Formula & Space group & Functional & Result \\
\hline
B$_5$P$_2$AsSb$_2$ & R3m & PET-MAD-S 1.6 (machine-learned potential) & volume of the unit cell (hexagonal axes) 436.5 Å³; number of atoms in the cell 30; volume per atom 14.55 Å³ \\
In3GaAs4 & Pmm2 & DFT-LDA & volume of the unit cell (8 atoms) 209.7 Å³; volume per atom 26.21 Å³ \\
InTi$_2$YC & P4/mmm & WC & volume of the unit cell (Z = 1) 87.92 Å³; volume per atom 17.58 Å³ \\
Heusler Ni2NbGa & Fm-3m & vdW-DF3-opt2 & volume of the unit cell (Z = 4) 210.7 Å³; volume per atom 13.17 Å³ \\
SnInNb$_6$ & Pm$\bar{3}$ & r2SCAN meta-GGA & volume of the unit cell 149.4 Å³; number of atoms in the cell 8 \\
SnRh$_3$ & Fmmm & r2SCAN meta-GGA & volume of the unit cell (16 atoms) 241.7 Å³ \\
InPtSi & F$\bar{4}$3m & DFT (PBEsol) & volume of the unit cell (12 atoms) 227.5 Å³ \\
Cu$_5$Ag$_4$Co & P3m1 & r2SCAN meta-GGA & volume of the unit cell 139.8 Å³; number of formula units Z 1 \\
Sc2SnN3 & Immm & HSE06 hybrid DFT & volume of the unit cell 146.6 Å³; number of atoms in the cell 12 \\
In$_6$Pd$_6$Sr & Immm & r2SCAN meta-GGA & volume of the unit cell 505.4 Å³; number of formula units Z 2 \\
Bi$_2$TeO$_5$ & P2$_1$/c & r2SCAN meta-GGA & volume of the unit cell (Z = 4) 537.0 Å³; volume per atom 16.78 Å³ \\
rhombohedral AlPrO$_3$ & - & BLYP & volume of the unit cell (hexagonal axes, Z = 6) 340.2 Å³; volume per atom 11.34 Å³ \\